{"compound": "orthorhombic Sc3YSb4", "space_group": "Cmmm", "method": "r2SCAN+rVV10", "C44 [GPa]": 28.2, "C55 [GPa]": 70.7, "C66 [GPa]": 28.6}
{"compound": "BiSc4Te3", "space_group": "I4/mmm", "method": "r2SCAN+rVV10", "C11 [GPa]": 167, "C12 [GPa]": 20.3, "C13 [GPa]": 19.5, "C33 [GPa]": 169, "C44 [GPa]": 21.3, "C66 [GPa]": 20.6}
{"compound": "hexagonal Al2CoZr3Hf3", "space_group": "P-62m", "method": "r²SCAN", "C11 [GPa]": 203, "C12 [GPa]": 79.3, "C13 [GPa]": 71.2, "C33 [GPa]": 188, "C44 [GPa]": 64.3}
{"compound": "triclinic Y5La3O12", "space_group": "P1", "method": "r²SCAN", "C45 [GPa]": 8.5, "C46 [GPa]": 0.2, "C56 [GPa]": 0.2}
{"compound": "monoclinic SrCo3O13P3", "space_group": "P2_1/m", "method": "r2SCAN+U", "C46 [GPa]": 1.7}
{"compound": "C4H6AgN3O3S", "space_group": "P-1", "method": "r2SCAN+rVV10", "C24 [GPa]": -4.3, "C25 [GPa]": 2.1, "C26 [GPa]": -5.5, "C34 [GPa]": -10.9, "C35 [GPa]": -3.1, "C36 [GPa]": -2.0}
{"compound": "rhombohedral Tb(HCO2)3", "space_group": "R3m", "method": "r²SCAN", "C11 [GPa]": 154, "C12 [GPa]": 81.4, "C13 [GPa]": 57.0, "C33 [GPa]": 144, "C44 [GPa]": 37.8, "C14 [GPa]": -8.5}
{"compound": "Sr2PtAuN", "space_group": "P4/mmm", "method": "r²SCAN", "C11 [GPa]": 112, "C12 [GPa]": 28.4, "C13 [GPa]": 45.2, "C33 [GPa]": 267, "C44 [GPa]": 25.2, "C66 [GPa]": 24.9}